## copper(I) sulfide (space group R-3m)
r2SCAN results
K/μ: 2.04
speed of sound (longitudinal): 2.99 km s⁻¹
transverse elastic wave velocity vt: 1.63 km s⁻¹
average acoustic velocity: 1.81 km s⁻¹
Debye temperature θD: 199 K
lower limit of lattice thermal conductivity: 0.47 W/m·K
experiment: Cu2S (α, orthorhombic): Debye temperature 300 K

## Sr2VS4 (space group Pnn2), for T = 300 K
r²SCAN+rVV10 results
cubic anharmonicity of the forces at classical thermal amplitudes as a percentage of the harmonic term: 19
four-phonon share of heat-carrying phonon scattering in per cent: 12
percentage contribution of tunneling to thermal conductivity: 33

## Er2Mn2C3 (space group C2/m)
r2SCAN results
crystal density: 8.77 g/cc
energy above the lowest-energy combination of other phases: 23 meV atom⁻¹
D(EF): 0.34 per eV per atom

## C5H3NO3S (space group Pna21)
r²SCAN+rVV10 results
energy spacing of the two uppermost valence bands: 0.00 eV

## Sr2Sn2N (space group P2_1/m)
r²SCAN+rVV10 results
number of electrons in occupied 5s states per Sn atom: 1.5
EF-referenced center of mass of the occupied Sn 5s partial DOS: -7.42 eV
number of electrons in occupied 5p states per Sn atom: 3.0
EF-referenced center of mass of the occupied Sn 5p partial DOS: -2.49 eV
number of electrons in occupied 2p states per N atom: 4.6
EF-referenced center of mass of the occupied N 2p partial DOS: -2.82 eV

## BaBiO(BO3) (space group Pnma)
HSE06 results
calculated Eg: 5.0 eV

## lithium indium telluride (space group Pna2_1)
r²SCAN+rVV10 results
formation energy: -0.7 eV per atom

## MgGeTeO6 (space group P312), temperature: 300
Boltzmann equation in PET-MAD, on a structure that the potential relaxed and DFT didn't results
mean lattice thermal conductivity κL at 300 K (BTE, machine learning potential): 12.38 W/m·K
lattice thermal conductivity along the most conductive direction at 300 K from the Boltzmann transport equation with a machine-learned potential: 15.23 W/m·K
lowest principal lattice thermal conductivity (LTC) at 300 K from a phonon BTE calculation with a machine learning potential (MLP): 6.70 W/m·K
ratio of largest to smallest principal lattice thermal conductivity at 300 K from the phonon Boltzmann equation with a machine-learnt potential: 2.27
orientation-averaged phonon thermal conductivity at 300 K excluding phonon-isotope scattering (BTE with MLIP force constants): 12.72 W/m·K
phonon ⟨Γ/ω⟩ at 300 K (MLIP, BTE): 1.23 %